First-principles data

- MgCd7Al8Sb8Te8 in P1: HSEsol cell volume V 991.7 Å³, number of formula units Z 1
- AgCuHgPbTe4 in I-4: vdW-DF3-opt1 volume of the conventional unit cell 520.8 Å³, number of formula units Z 2
- Nb3VC2 in P3m1: DFT-LDA cell volume V (Z = 1) 77.16 Å³
- ferric phosphate in Pc: r2SCAN+U cell volume V (24 atoms) 376.1 Å³